r2SCAN shifted to the HSE06 gap run on NaCmF4 in P3 finished: RI (long-wavelength limit) = 1.54, high-frequency dielectric constant = 2.38, n(589 nm) = 1.55, long-wavelength refractive-index anisotropy = 0.010, birefringence at a wavelength of 589 nm = 0.011, Abbe coefficient = 99
r2SCAN+rVV10 run on Sr(SeH)Br in C2/m finished: calculated lowest direct bandgap = 3.78 eV
hybrid DFT (HSE06) run on Al3Ca2MgPt4 in P-4m2, neutral vacancy on the Pt sublattice (site 3 of 3), 40-site supercell, all Δμ = 0 relative to the elemental phases (remark: doubtful: it includes the strain energy of another functional's geometry) finished: defect formation energy = 2.95 eV
DFT (r2SCAN) run on LiVO2F2 in P21/c finished: mean Li Bader volume = 3.1 Å3, mean V Bader volume = 6.4 Å3, mean O Bader volume = 12.9 Å3, mean F Bader volume = 13.3 Å3
r2SCAN+rVV10 run on Br12Cs3Sn4 in Im-3m finished: closest Sn–Br contact distance = 2.84 Å, closest Cs–Br contact distance = 3.95 Å
DFT (r2SCAN) run on RhInSn in I4/mmm finished: imaginary dielectric function ε2 (interband only) at 0.5 eV = 40, imaginary dielectric function ε2 (interband only) at 0.75 eV = 15, imaginary dielectric function ε2 (interband only) at 1 eV = 19, imaginary dielectric function ε2 (interband only) at 1.25 eV = 21, imaginary dielectric function ε2 (interband only) at 1.5 eV = 17, imaginary dielectric function ε2 (interband only) at 2 eV = 13
r2SCAN+rVV10 run on AsPtS4 in C2/m finished: mean vibrational wavenumber of the Pt sublattice = 152 cm-1, mean vibrational wavenumber of the As sublattice = 169 cm-1, mean vibrational wavenumber of the S sublattice = 252 cm-1
hybrid DFT (HSE06) run on LiO3Ru in Pnma finished: electronic density of states near the Fermi level (within about 0.4 eV) = 0.396 states/eV per atom
DFT (r2SCAN) run on K4O5Rb2Zn2 in C2/m finished: E_hull = 0.0 meV/atom, cohesive energy of the solid = 3.11 eV/atom, crystallographic density Dx = 3.39 g cm⁻³
r2SCAN + SOC run on Cl3NbSe in P2/c, conduction-band electrons (remark: The undoped crystal's own electrons and holes change the coefficient by 10 μV/K or more up to 10¹⁹ per cm³ at 900 K, and the second set's often at heavier doping and lower temperature too. Those values hang on the gap, and on giving electrons and holes the same relaxation time. r2SCAN usually makes a gap too narrow. HSE06 gives these bands a gap of 1.81 eV) finished: Seebeck coefficient S at room temperature and doping concentration 1e+18 cm⁻³ = -595 uV/K, Seebeck coefficient S at room temperature and doping concentration 1e+19 cm⁻³ = -398 uV/K, Seebeck coefficient S at room temperature and doping concentration 1e+20 cm⁻³ = -212 uV/K, Seebeck coefficient S at room temperature and doping concentration 1e+21 cm⁻³ = -66 uV/K
DFT (r2SCAN) run on Ag2Cu2GaInSc2 in P-4m2, SL with (m, n) = (1, 1) finished: ΔHf = -0.32 eV/atom
DFT (r2SCAN) run on C3Ta3TiW2 in P3m1 finished: crystallographic density Dx = 13.90 g cm⁻³, mean NN distance = 2.155 Å, lattice parameter a = 3.084 Å, unit-cell parameter c = 14.42 Å, average of the 3 shortest interatomic distances from the Ti site = 2.149 Å
DFT (r2SCAN) run on Mg3Au3Ga2 in C2/m finished: mean Mg Bader volume = 5.8 Å3, mean Au Bader volume = 28.9 Å3, mean Ga Bader volume = 18.4 Å3
DFT (r2SCAN) run on BaPd2InSn in P4/nmm finished: closest Pd–Sn contact distance = 2.70 Å, closest Pd–In contact distance = 2.78 Å, closest Ba–Pd contact distance = 3.55 Å
r2SCAN+rVV10 run on F6Na3Tl in R3 finished: ΔHf = -2.65 eV/atom
DFT (r2SCAN) run on O8Ta3V in Cm finished: ΔHf = -2.86 eV/atom